First-principles data

[r2SCAN] As1 Mo8 Si15 (space group P4mm), dilute solid solution of arsenic: dopant solution energy = 0.45 eV, dopant solution enthalpy ΔH_sol at the solid solubility limit = 0.70 eV, solute misfit volume ΔV = 2.8 Å³